DFT results

Rb2ZrBr4F2 (C2/m)
functional: r2SCAN+rVV10
E_hull: 45 meV atom⁻¹
atomization energy per atom: 4.17 eV per atom
volumetric mass density: 3.89 g/cm³

C4H13NO6P2Zn (P-1)
functional: r2SCAN+rVV10
E_hull: 24 meV atom⁻¹
atomization energy per atom: 4.32 eV per atom
volumetric mass density: 2.05 g/cm³

C₆H₆N₂O₄S (P2₁)
functional: r2SCAN+rVV10
E_hull: 393 meV atom⁻¹
atomization energy per atom: 4.70 eV per atom
volumetric mass density: 1.75 g/cm³

Rb3KAu2H6 (P-3m1)
functional: r2SCAN
E_hull: 46 meV atom⁻¹
atomization energy per atom: 2.25 eV per atom
volumetric mass density: 4.28 g/cm³
energy of formation including the spin-orbit interaction: -0.258 eV per atom

Fe₂GeO₅ (Cmcm)
functional: r2SCAN+U
E_hull: 49 meV atom⁻¹
volumetric mass density: 4.95 g/cm³

BaC₂O₂N₂ (R3̄c)
functional: r2SCAN
E_hull: 0.0 meV atom⁻¹
atomization energy per atom: 6.01 eV per atom
volumetric mass density: 3.72 g/cm³

CrGaTe₃ (Pnma)
functional: r2SCAN+rVV10
E_hull: 0.0 meV atom⁻¹
atomization energy per atom: 3.28 eV per atom
volumetric mass density: 5.67 g/cm³
energy of formation including the spin-orbit interaction: -0.412 eV per atom

Co₂NiF₆ (P4₂/mnm)
functional: r2SCAN+U
E_hull: 0.0 meV atom⁻¹
volumetric mass density: 4.66 g/cm³

VNbPaO₆ (P3̄1c)
functional: r2SCAN+U
E_hull: 94 meV atom⁻¹
volumetric mass density: 7.09 g/cm³
energy of formation including the spin-orbit interaction: -3.149 eV per atom

KFrF₄ (C2/c)
functional: r2SCAN
E_hull: 34 meV atom⁻¹
volumetric mass density: 3.58 g/cm³
energy of formation including the spin-orbit interaction: -1.989 eV per atom

SnMg₃Cl₈ (R3̄m)
functional: r2SCAN+rVV10
E_hull: 62 meV atom⁻¹
atomization energy per atom: 3.53 eV per atom
volumetric mass density: 2.72 g/cm³
energy of formation including the spin-orbit interaction: -1.912 eV per atom

Y4Ga2O9 (P21/c)
functional: r2SCAN
E_hull: 29 meV atom⁻¹
atomization energy per atom: 6.46 eV per atom
volumetric mass density: 5.05 g/cm³